Crystal & Symmetry & Case & Method & n$_{film}$(2000 nm) & Film extinction coefficient at 2000 nm \\
\hline
Ba2VO4 & P21/c & gap: own, wavelength: 2000, pitch: 900, height: 1000 & r²SCAN+U, with independent particles & 2.07 & 0.00 \\